{"compound": "Na5Sm4Si4O16F", "space_group": "I-4, #82", "method": "r²SCAN", "most intense Raman peak [1/cm]": 843, "percentage share of the strongest Raman line in the spectrum's area": 21, "absolute Raman efficiency of the dominant peak [×10⁻⁹ per cm per sr]": 28, "total Raman scattering efficiency S [×10⁻⁹ per cm per sr]": 130, "average electronic dielectric constant": 2.99}